Calculated properties

- Cu3ScGa2O6 (C2/m): r2SCAN+U total spin moment 0.00 μB/formula unit
- FeRh6Ta (No. 123): DFT-LDA total spin moment 3.52 μB/formula unit
- As4BeGeMnSi (No. 82): HSE03 (remark: another spin order may be lower) total spin moment 5.00 μB/formula unit
- InNi2Y2 (No. 65): r²SCAN total spin moment 0.00 μB/formula unit
- Co3Pd5Pt2 (No. 123): WC (remark: another spin order may be lower) total spin moment 7.91 μB/formula unit
- Be2GeB2O7 (Imm2): r²SCAN total spin moment 0.00 μB/formula unit
- FeO6Y3 (No. 36): r2SCAN+U total spin moment 5.0 μB/formula unit
- BrCrHoO4 (No. 12): r2SCAN+rVV10 (remark: 4f moments left out) total spin moment 0.00 μB/formula unit
- rhombohedral LaFeO3 (R-3c): r2SCAN+rVV10 (remark: other calculations of this phase find no net moment) total spin moment 4.89 μB/formula unit
- γ-brass Cu5Zn8: r²SCAN total spin moment 0.00 μB/formula unit
- CLa4 (No. 221): r²SCAN total spin moment 1.86 μB/formula unit
- Hg3La2 (No. 63): r²SCAN total spin moment 0.64 μB/formula unit
- InFeB2O6 (R-3): PBEsol+SOC (remark: not the ground state) total spin moment 4.99 μB/formula unit
- CoSnF4 (P-1): r2SCAN+U total spin moment 0.00 μB/formula unit
- cubic MoNa2O4: r²SCAN total spin moment 0.00 μB/formula unit
- perovskite MnO3Ti: HSE (remark: not the ground state) total spin moment 5.0 μB/formula unit
- ErZrCo2 (P4/mmm): optB88-vdW+U+SOC (remark: another spin order may be lower) total spin moment 3.78 μB/formula unit
- FeMnVZn (No. 216): GGA-PBEsol (remark: doubtful; another spin order may be lower) total spin moment 1.93 μB/formula unit
- Fe2Ni7 (No. 189): r2SCAN-L total spin moment 9.86 μB/formula unit
- CrRb2Se2 (No. 71): r2SCAN+rVV10 total spin moment 0.00 μB/formula unit
- Ni2NpSi2 (No. 139): r²SCAN total spin moment 0.00 μB/formula unit
- InMgNa4O12P3 (No. 161): HSE total spin moment 0.00 μB/formula unit
- Fe5S4 (No. 87): r²SCAN (remark: another spin order may be lower) total spin moment 7.73 μB/formula unit
- Cs3IO4 (No. 217): r²SCAN total spin moment 0.00 μB/formula unit